Computed values

At the HSE06 + SOC level, holes in GeAs2O7 in P-1 (remark: The holes are so heavy that they may hop rather than move in bands, which the calculation assumes) shows a S at carrier concentration 1e+18 cm⁻³ and T = 600 K of 780 uV/K, a S at carrier concentration 1e+19 cm⁻³ and T = 600 K of 581 uV/K, a S at carrier concentration 1e+20 cm⁻³ and T = 600 K of 383 uV/K and a S at carrier concentration 1e+21 cm⁻³ and T = 600 K of 189 uV/K.
According to r2SCAN+rVV10, Na₃RaAs₂ in #71 has an EFG Vzz (Ra) of 28.2 ×10²¹ V/m² and an asymmetry parameter of the electric field gradient at Ra of 0.45.
At the r2SCAN+rVV10 level, TiNbS₄ in #10 shows an interband imaginary permittivity ε″ at 0.5 eV of 3.2, an interband imaginary permittivity ε″ at 0.75 eV of 8.3, an interband imaginary permittivity ε″ at 1 eV of 6.9, an interband imaginary permittivity ε″ at 1.25 eV of 7.2, an interband imaginary permittivity ε″ at 1.5 eV of 9.5 and an interband imaginary permittivity ε″ at 2 eV of 9.0.
At the r2SCAN+U level, MgMnGe₃O₈ in #186 shows a shear modulus of 68 GPa and a Young modulus of 179 GPa.
At the r²SCAN level, CrNb₄S₈ in #194 shows an electron occupation of the 3d subshell per chromium atom of 4.8, an occupied Cr 3d band center relative to the Fermi level of -2.99 eV, an electron occupation of the 4d subshell per niobium atom of 4.1, an electron occupation of the 3p subshell per sulfur atom of 4.4 and an occupied S 3p band center relative to the Fermi level of -3.84 eV.
At the r2SCAN+U level, CaMg6MnO8 in P4/mmm shows an enthalpy of formation of -2.8 eV per atom.
At the HISS level, PbSnTe₂ in #160 (-1.2% uniaxial deformation along [1-100]) shows a softest optical mode frequency at q = 0 (negative if unstable) of 40.13 1/cm.
According to r²SCAN, Hf₂Ni₆Al in #164 has an unscreened plasma frequency of 3.44 eV, a vF,rms of 3.66 ×10⁵ m/s, a figure of merit ρ0λ of 17.0 ×10⁻¹⁶ Ω m², a lowest plasma frequency ωp of 3.22 eV, a highest plasma frequency ωp in any direction of 3.85 eV and a ρλ product along the best axis of 14.9 ×10⁻¹⁶ Ω m².
At the r2SCAN+rVV10 level, the point defect Sn_Ga in Sr₂CuGaO₃S in #129 (25% Sn-doped) shows a theoretical electronic gap between occupied and empty levels of 0.000 eV.
At the r²SCAN level, CuRuO₃ in #204 shows a log-log slope of magnetic moment versus volume of 0.79 and a bulk modulus of 243 GPa.
According to r2SCAN+rVV10, K3CePm2Se6 in C2/m has a mean atoms-in-molecules (AIM) charge on K of 0.80 e, a mean atoms-in-molecules (AIM) charge on Ce of 1.81 e, a mean atoms-in-molecules (AIM) charge on Pm of 1.89 e and a mean atoms-in-molecules (AIM) charge on Se of -1.33 e.
At the r2SCAN+rVV10 with HSE06 band edges level, ZnWO₄(110) covered by RbLuO₂(10-14) shows an Ev(RbLuO₂) - Ev(ZnWO₄) of 1.70 eV and an Ec(RbLuO₂) - Ec(ZnWO₄) of 2.52 eV.
According to r²SCAN, Ti₃Nb₃Al₂ in #47 has a CIELAB lightness of 82, a CIELAB red-green coordinate a* of -1, a yellowness (b*) of 4 and a C*ab of 5.
According to r2SCAN+rVV10, 1L MoSe₂ in contact with Ru(10-10) has an unrelaxed W_sep of 1.519 J m⁻², an interlayer distance of 2.262 Å, a WF of the contact of 4.828 eV and a vacuum level shift on adding the 2D layer of -0.243 eV.
According to r²SCAN, Ni₂IrPd in #123 has an enthalpy of formation of 0.0 eV per atom.
At the r²SCAN level, Hf3Mn2Ni in P4/mmm shows a product of resistivity and electron mean free path along the least favourable axis of 20.1 ×10⁻¹⁶ Ω m² and a current spin polarization of 1 %.